barite (barium sulphate), (001) facet, terminated by O over O and Ba, from the bulk band edges
functional: HSE06
valence band maximum below the vacuum level: 8.11 eV

Ca2GeS4 (space group Pnma, no. 62), (010) facet, terminated by half a plane of Ca over S, from the bulk band edges
functional: HSE06
valence band maximum below the vacuum level: 5.90 eV

ZrTaRu2SbTe (space group P-4m2), (112) surface
functional: r²SCAN
valence band maximum below the vacuum level: 4.00 eV

thulium(III) phosphate (space group I41/amd, no. 141), (100) facet, terminated by O over TmPO2, from the bulk band edges
functional: r²SCAN
remark: 4f levels left out
valence band maximum below the vacuum level: 8.12 eV

Hg6TeS3Se2, sheet, +1.6% biaxial strain in its plane
functional: PBEsol
remark: doubtful
valence band maximum below the vacuum level: 5.33 eV

InAlCl6, Se substituting for Cl in a sheet, 1 in 24
functional: BLYP
remark: doubtful
valence band maximum below the vacuum level: 6.97 eV

CaC2O4 (space group Pmna), (301) surface, ending in CaCO2 over CO2, from the bulk band edges
functional: HSE06
valence band maximum below the vacuum level: 7.76 eV

ordered CuGa0.5Al0.5O2 (space group P-3m1, no. 164), (11-20) facet, terminated by Cu2GaAlO4 over Cu2GaAlO4, from the bulk band edges
functional: r²SCAN
valence band maximum below the vacuum level: 4.80 eV

LaMo2SbO9 (space group C2/c, no. 15), (010) facet, terminated by 2 Sb over 2 O, 2 O and 6 O, from the bulk band edges
functional: r²SCAN
valence band maximum below the vacuum level: 6.51 eV

As2SeS2 (space group P21/c), (110) surface, ending in As over Se, from the bulk band edges
functional: HSE06
valence band maximum below the vacuum level: 5.78 eV

nitrate of potash (space group R3m, no. 160), (11-20) facet, terminated by O over KNO, from the bulk band edges
functional: r²SCAN
valence band maximum below the vacuum level: 6.54 eV

InPSe2S2 (space group C2, no. 5), (10-1) facet, terminated by half a plane of Se over S, from the bulk band edges
functional: HSE06
valence band maximum below the vacuum level: 6.70 eV